At the r2SCAN + SOC level, TlKSO4 (P21/m) shows a spin splitting of the valence band of 0.00 meV, a spin-splitting coefficient αVB of 0.00 eV Å, a CB spin splitting of 0.00 meV and a coefficient α of the linear-in-k spin splitting in the conduction band of 0.00 eV Å.
At the r2SCAN + SOC level, BiCsGeS4 (P21/c) shows a spin splitting of the valence band of 0.00 meV, a spin-splitting coefficient αVB of 0.00 eV Å, a CB spin splitting of 0.00 meV and a coefficient α of the linear-in-k spin splitting in the conduction band of 0.00 eV Å.